First-principles data

r²SCAN+rVV10 predicts that SnF₄ in Cmmm has a single-crystal elastic constant C44 of 36.2 GPa, a single-crystal elastic constant C55 of 30.1 GPa and a single-crystal elastic constant C66 of 14.9 GPa.
DD-RSH-CAM predicts that RbLiCdSeS in C222₁ has a computed energy gap of 3.52 eV.